| Crystal | Space group | Method | Remark | Result |
|---|---|---|---|---|
| C12H2AgBr2N4 | P-1 | r²SCAN + SOC | The undoped crystal's own electrons and holes change the coefficient by 10 μV/K or more up to 10¹⁸ per cm³ at 300 K, up to 10²⁰ at 600 K and up to 10²⁰ at 900 K, and the second set's often at heavier doping and lower temperature too. Those values hang on the gap, and on giving electrons and holes the same relaxation time. r2SCAN usually makes a gap too narrow. HSE06 gives these bands a gap of 0.55 eV | undoped electrical conductivity over relaxation time along the best-conducting direction at 300 K 0.016 ×10¹⁸ per Ω m s; undoped electrical conductivity over relaxation time along the best-conducting direction at 600 K 0.73 ×10¹⁸ per Ω m s; undoped electrical conductivity over relaxation time along the best-conducting direction at 900 K 2.5 ×10¹⁸ per Ω m s; intrinsic conductivity per relaxation time σ/τ at 300 K along the second most conductive axis 0.0075 ×10¹⁸ per Ω m s; intrinsic conductivity per relaxation time σ/τ at 600 K along the second most conductive axis 0.33 ×10¹⁸ per Ω m s; intrinsic conductivity per relaxation time σ/τ at 900 K along the second most conductive axis 1.1 ×10¹⁸ per Ω m s |
| monoclinic MoTe₂ | - | r²SCAN + SOC | The undoped crystal's own electrons and holes change the coefficient by 10 μV/K or more up to 10²⁰ per cm³ at 300 K, up to 10²¹ at 600 K and up to 10²¹ at 900 K, and the second set's often at heavier doping and lower temperature too. Those values, of which some even have their sign reversed, hang on the overlap, and on giving electrons and holes the same relaxation time. r2SCAN can close a real gap. HSE06 gives these bands no gap | σ/τ (undoped, 300 K) 12 ×10¹⁸ per Ω m s; σ/τ (undoped, 600 K) 19 ×10¹⁸ per Ω m s; σ/τ (undoped, 900 K) 26 ×10¹⁸ per Ω m s |
| Cu₂CdGeTe₂S₂ | C2 | HSE06 + SOC | - | σ/τ (undoped, 600 K) 0.00023 ×10¹⁸ per Ω m s; σ/τ (undoped, 900 K) 0.011 ×10¹⁸ per Ω m s |
| ScCuSi | Pnma | r²SCAN + SOC | The undoped crystal's own electrons and holes change the coefficient by 10 μV/K or more up to 10²¹ per cm³ at 300 K, up to 10²¹ at 600 K and up to 10²¹ at 900 K, and the second set's often at heavier doping and lower temperature too. Those values hang on the overlap, and on giving electrons and holes the same relaxation time. r2SCAN can close a real gap. HSE06 gives these bands no gap | σ_a/τ (undoped, 300 K) 47 ×10¹⁸ per Ω m s; σ_a/τ (undoped, 600 K) 49 ×10¹⁸ per Ω m s; σ_a/τ (undoped, 900 K) 54 ×10¹⁸ per Ω m s; relaxation-time-normalized electrical conductivity of the undoped crystal parallel to the b axis at 300 K 110 ×10¹⁸ per Ω m s; relaxation-time-normalized electrical conductivity of the undoped crystal parallel to the b axis at 600 K 110 ×10¹⁸ per Ω m s; relaxation-time-normalized electrical conductivity of the undoped crystal parallel to the b axis at 900 K 120 ×10¹⁸ per Ω m s |